DFT results

Ni₈CoFe₂ [#12] by r²SCAN → volume of the conventional unit cell (22 atoms) 236.7 Å³